Computed values

Crystal & Space group & Case & Theory & Remark & Formation energy per atom [eV/atom] & observed \\
\hline
Mn$_{15}$O$_{16}$ & Cmmm & - & r2SCAN+U & - & -1.98 & - \\
ZrSnPt$_2$S$_2$Se$_6$ & Pm & 2/2 SL & r2SCAN+D3(BJ) & - & -0.74 & - \\
Cu$_2$HfRuS$_5$ & Pnma & - & r2SCAN+rVV10 & - & -0.80 & - \\
ScW$_2$N$_5$ & P2$_1$/c & - & r2SCAN & - & -0.85 & - \\
Y$_4$BiTe$_3$ & Cmmm & - & r2SCAN+rVV10 & - & -1.46 & - \\
Zn$_7$GaAl$_4$ & P$\bar{3}$m1 & - & r2SCAN & - & 0.04 & - \\
V$_{15}$RhB$_{16}$ & Pmm2 & - & r2SCAN & - & -0.86 & - \\
Rb$_2$As$_3$ & Fmmm & - & r2SCAN & - & -0.55 & - \\
bismuth orthotantalate & P$\bar{1}$ & - & r2SCAN & - & -2.42 & - \\
Gd$_2$Sc$_2$Ge$_2$C & I4/mmm & - & r2SCAN & - & -0.96 & - \\
HfTaAu & P4/nmm & - & MACE-MPA-0 (machine-learned potential) & - & -0.35 & - \\
Ra2UF8 & C2/m & - & r2SCAN+U & - & -4.09 & - \\
GeSn2Se2Te & P3m1 & - & BEEF-vdW & - & -0.33 & - \\
WO3 & P2/c & - & r2SCAN & - & -2.23 & WO3 (yellow, P21/c): formation enthalpy = -200.8 kcal/mol (298 K) \\
Np$_2$Pt$_2$Sn & P4/mbm & - & r2SCAN & doubtful: it includes the strain energy of another functional's geometry & -0.92 & - \\
CaSn2Cl6 & P21/c & - & r2SCAN+rVV10 & - & -1.73 & - \\
Co$_{24}$Pt$_5$ & I$\bar{4}$3m & - & r2SCAN & - & -0.04 & - \\
Tl2CeGeS4 & P2/m & - & r2SCAN+rVV10 & - & -0.98 & - \\
PbMn$_4$S$_8$ & R$\bar{3}$m & - & r2SCAN & - & -0.78 & - \\
Mn$_3$MoO$_6$ & Ia$\bar{3}$ & - & r2SCAN+U & - & -2.02 & - \\
Y7BCl12 & R-3 & - & r2SCAN+rVV10 & - & -2.28 & - \\
CaC$_6$ & Cmmm & - & r2SCAN & - & -0.01 & - \\
LiYCoF$_6$ & P4$_2$nm & - & r2SCAN+U & - & -3.42 & - \\
Pt4In3Al & I4/mmm & - & r2SCAN & - & -0.56 & - \\